DFT results

| formula | space group | functional | remark | energy of mixing from InGaSe2 and InGaS2 in the I4/mcm structure [meV/atom] |
|---|---|---|---|---|
| In2Ga2Se3S | Fmm2 | DFT-r2SCAN | doubtful: the cell and its end members may not have kept one structure | 2.536 |